[r2SCAN] FeZn3 (space group Pm-3m): bulk modulus K = 120 GPa
[r2SCAN] S2Ta3 (space group Aem2): elastic shear modulus = 76 GPa, Young's modulus = 191 GPa
[r2SCAN with HSE06 band edges] chalcopyrite BCuSe2, Co incorporated on the Cu sublattice: emission FWHM at 300 K for electron capture in charge state +1 = 0.24 eV
[r2SCAN+rVV10] C5H7NO (space group P21/c): E_hull = 124 meV per atom, cohesive energy per atom = 4.73 eV atom⁻¹, calculated density = 1.37 g/cm3
[r2SCAN+rVV10] PbBi2TeSe3 (space group P21/m): elastic shear modulus = 17 GPa, Young's modulus = 45 GPa
[r2SCAN+rVV10] FrNa2NbSe4 (space group I-42m): E_hull = 34 meV per atom, calculated density = 4.25 g/cm3, heat of formation with spin-orbit effects included = -1.186 eV atom⁻¹
[r2SCAN] BiPd6Zn (space group P4/mmm): interband imaginary permittivity ε″ at 0.5 eV = 35, interband imaginary permittivity ε″ at 0.75 eV = 36, interband imaginary permittivity ε″ at 1 eV = 41, interband imaginary permittivity ε″ at 1.25 eV = 44, interband imaginary permittivity ε″ at 1.5 eV = 46, interband imaginary permittivity ε″ at 2 eV = 34
[r2SCAN] GeP2Ru3Sc3 (space group P-62m): interband imaginary permittivity ε″ at 0.5 eV = 5.5, interband imaginary permittivity ε″ at 0.75 eV = 8.7, interband imaginary permittivity ε″ at 1 eV = 11, interband imaginary permittivity ε″ at 1.25 eV = 15, interband imaginary permittivity ε″ at 1.5 eV = 22, interband imaginary permittivity ε″ at 2 eV = 19
[r2SCAN] Fe4Si (space group I4/m) (remark: elastically unstable): elastic stiffness constant C16 = -92.7 GPa
[r2SCAN+U] CeCu2F8Tl (space group I422): hole effective density of states (Nv) at 300 K = 9.1e+20 cm⁻³, separation of the two highest valence bands in the VBM spin channel = 1.76 eV, ΔE to VB top of opposite spin = 1.86 eV
[HISS] (001) Au2Ho surface (space group I4/mmm), 4.5 Å film: computed band gap E_g = 0.0 eV
[r2SCAN+rVV10] C8H8Ag2N6O11Zn (space group P-1): m_dh* = 11 m₀, hole effective density of states (Nv) at 300 K = 9.5e+20 cm⁻³, energy separation between the two highest valence bands = 0.00 eV
[r2SCAN] BaCa6O(PO4)4 (space group R-3m): elastic shear modulus = 51.0 GPa, Young's modulus = 131 GPa, Poisson ratio (ν) = 0.28, calculated density = 3.53 g/cm3, bulk modulus = 99.0 GPa, universal anisotropy = 0.36
[HISS] As2LaPd2Sr (space group Imm2): density of states within about 0.4 eV of the Fermi energy = 0.215 states/eV per atom
[r2SCAN+rVV10 shifted to the HSE06 gap] TlAsBr4 (space group C2/c): static refractive index n(0) = 2.35, optical dielectric constant = 5.54, optical constant n at 589 nm = 2.56, long-wavelength refractive-index anisotropy = 0.344, birefringence at 589 nm = 0.531, V_d = 7.2
[r2SCAN] Fe6RhIr (space group P4/mmm): Re ε_r at 633 nm wavelength = 0.47, imaginary part of the dielectric constant at a wavelength of 633 nm = 25